[PBEsol+DMFT] Al2 Fe3 Si1 (P-3m1), biaxial ε_∥ = +2%, (0001) plane: electronic specific heat coefficient = 23.172 mJ/(mol K²)
[PBEsol+DMFT] Co1 Ni1 Pd1 (C2/m), (100) slab, t_film = 10.6 Å: electronic specific heat coefficient = 117.90 mJ/(mol K²)
[PBEsol+DMFT] Ge1 La1 O1 Pd1 (P4/nmm): electronic specific heat coefficient = 2.260 mJ/(mol K²)
[r²SCAN] In1 Y4 Zn3 (R-3m): E_above_hull = 17 meV/atom, cohesive energy per atom = 3.36 eV atom⁻¹, DOS at E_F = 0.87 per eV per atom, Sommerfeld parameter γ from the bare DOS at E_F = 16.40 mJ/(mol K²), crystal density = 5.84 g/cm3